HISS run on Ru₅Nb₃B₂ (P4/mbm), neutral antisite Nb on the Ru sublattice (4-fold site), calculated in a cell of 40 atoms finished: DOS within ~0.4 eV of E_F = 0.226 states/eV per atom